Task: estimate the the study of adsorption in BEEF-vdW (on RPBE's structures) result for the (001) surface of Pt5S4 (space group P21/c).
Answer: standard deviation of the oxygen adsorption energy over the BEEF-vdW ensemble 0.04 eV, BEEF-vdW ensemble standard deviation of the OOH adsorption energy 0.29 eV and standard deviation of E_ads(O) − E_ads(OOH) over the BEEF-vdW ensemble 0.29 eV